Computed values

According to DFT-r2SCAN, BaInSr2 (Immm, orthorhombic) has a unit cell volume of 376.2 Å³, a number of atoms in the cell of 8 and a volume per atom of 47.03 Å³.
According to PET-MAD-S 1.6+D3(BJ) (machine-learned potential), BSe (Fmm2, orthorhombic) has a conventional cell volume (16 atoms) of 256.1 Å³ and a volume per atom of 16.01 Å³.
According to r2SCAN-L, α-Bi2Se3 has a volume of the unit cell (hexagonal axes) of 454.6 Å³ and a number of formula units Z of 3.
At the DFT-PBEsol level, Lu4SO5 (C2) shows a cell volume of 298.3 Å³ and a number of formula units Z of 2.